orthorhombic ScNi6Ge6 [No. 71] | r2SCAN | minimum Ni–Ge interatomic distance: 2.39 Å | nearest-neighbour Ge–Ge distance: 2.45 Å | minimum Sc–Ge interatomic distance: 2.64 Å
trigonal NbMo3Ga2C2 [No. 156] | r2SCAN | minimum Mo–C interatomic distance: 2.11 Å | minimum Nb–C interatomic distance: 2.18 Å | minimum Mo–Ga interatomic distance: 2.73 Å